DFT (PBEsol) run on intermetallic Lu2MnNi2 [Immm] (remark: another spin order may be lower) finished: magnetic moment per formula unit = 3.24 μB
r2SCAN meta-GGA run on EuGa18B5ON23 [P1] finished: magnetic moment per formula unit = 0.00 μB
optB88-vdW run on La2Co3 [Cmce] (remark: other calculations of this phase find no net moment) finished: magnetic moment per formula unit = 1.58 μB
HSE06+D3 run on CdIn4Sb4Se [Cm] finished: magnetic moment per formula unit = 0.00 μB
r2SCAN meta-GGA run on MnRhP (manganese rhodium phosphide) [P-62m] (remark: other calculations of this phase find no net moment) finished: magnetic moment per formula unit = 3.26 μB
r2SCAN meta-GGA run on Ba5SnI5 (barium tin iodide) [C2/m] finished: magnetic moment per formula unit = 0.00 μB
r2SCAN meta-GGA run on gahnite (zinc aluminate) finished: magnetic moment per formula unit = 0.00 μB
r²SCAN+rVV10 run on LaGdCl3 [C2/m] finished: magnetic moment per formula unit = 0.00 μB